DFT results

tetragonal Ti-Zn-Al compound Ti2ZnAl (P4/mmm)
functional: r²SCAN
remark: the magnetic order is undecided
largest atomic magnetic moment: 0.79 μB
spontaneous magnetization: 0.36 T
absolute DOS spin polarization at EF: 29 %
min(E_non-FM) − EFM: 1 meV per magnetic atom

tetragonal Zr2SiGeO8 (I-4m2)
functional: r²SCAN
remark: without LO-TO splitting
maximum zone-center phonon frequency (no LO-TO splitting): 974 cm^-1

(001)-oriented monoclinic Ag-Cu-In compound Ag2CuIn4 surface (C2/m), 10.8 Å film
functional: HSE12s
remark: doubtful: it includes the strain energy of another functional's geometry
surface energy: 0.62 J m⁻²

cubic copper cobalt sulfide (CuCo5S8) (F-43m)
functional: r²SCAN
volume scaling exponent of the magnetic moment: 1.62
inverse volume compressibility: 116 GPa

Y3Pt12Sn (P4/mmm)
functional: r²SCAN
density of states at the Fermi level: 0.62 per eV per atom

monoclinic BiSe2 (bismuth diselenide) (C2/m), holes
functional: HSE06 + spin-orbit coupling
peak τ-scaled power factor σS²/τ at 300 K: 11 ×10¹⁰ W/(m K² s)
peak τ-scaled power factor σS²/τ at 600 K: 31 ×10¹⁰ W/(m K² s)
peak τ-scaled power factor σS²/τ at 900 K: 50 ×10¹⁰ W/(m K² s)

CdSb2O6 (P-31m)
functional: HSE
formation energy per atom: -1.39 eV/atom

hexagonal ruthenium boride (Ru7B3) (P63mc)
functional: r²SCAN
mass per unit volume: 10.84 g/cm³
formation energy with respect to competing phases: 72 meV/atom
cohesive energy: 6.41 eV/atom
D(EF): 0.81 per eV per atom
experimental value: density 10.789 g/cm³ (X-ray)

monoclinic Y5GeS5 (C2/m)
functional: r²SCAN
average Bader charge of Y: 1.88 e
average Bader charge of Ge: -2.09 e
average Bader charge of S: -1.46 e

Ba2AuIn5 (Cmcm)
functional: r²SCAN
L*: 81
color coordinate a*: 2
b* value: -2
colour coordinate C* (CIELAB): 3

rhombohedral strontium bismuth telluride (SrBi2Te4) (R-3m)
functional: r2SCAN+rVV10
average on-site harmonic force constant for strontium: 68 N/m
average on-site harmonic force constant for bismuth: 72 N/m
average on-site harmonic force constant for tellurium: 67 N/m

film of Mg3BN3(10-10) on Ag2O3(110)
functional: r2SCAN+rVV10 with HSE06 band edges
valence band discontinuity ΔEv (positive if higher in Mg3BN3): 0.94 eV
conduction band discontinuity ΔEc (positive if higher in Mg3BN3): 1.81 eV

Sr2NpZrS6 (P21/c)
functional: r2SCAN+rVV10 shifted to the HSE06 gap
index of refraction at 7° to the a-axis for a wavelength of 589 nm: 2.68
RI at 589 nm (close to the ab-plane normal): 2.72
refractive index at 589 nm for light polarized along b: 2.74

tetragonal RbBCl4 (P-421c)
functional: r2SCAN+rVV10
density of states effective mass for electrons: 0.85 m0
conduction band effective density of states Nc at 300 K: 2e+19 cm^-3
energy offset of the second conduction band from the first: 0.42 eV
effective mass of a hole (m*h): 5.5 m0
mdh*: 12 m0
effective density of states at the valence band edge at 300 K: 1.1e+21 cm^-3

orthorhombic barium chromium oxide (Ba3CrO6) (Cmc21), holes
functional: r2SCAN + spin-orbit coupling
remark: The undoped crystal's own electrons and holes change the coefficient by 10 μV/K or more up to 10¹⁸ per cm³ at 600 K and up to 10¹⁹ at 900 K, and the second set's often at heavier doping and lower temperature too. Those values hang on the gap, and on giving electrons and holes the same relaxation time. r2SCAN usually makes a gap too narrow. HSE06 gives these bands a gap of 1.86 eV
thermopower at 300 K for a doping level of 1e+18 cm⁻³: 697 μV K⁻¹
thermopower at 300 K for a doping level of 1e+19 cm⁻³: 498 μV K⁻¹
thermopower at 300 K for a doping level of 1e+20 cm⁻³: 298 μV K⁻¹
thermopower at 300 K for a doping level of 1e+21 cm⁻³: 81 μV K⁻¹

orthorhombic Ta-Pd compound Ta2Pd (Fmmm), Mo incorporated on the Ta sublattice, 1 in 18
functional: rev-vdW-DF2
near-Fermi-level density of states (DOS, window half-width ≈ 0.4 eV): 0.734 states/eV per atom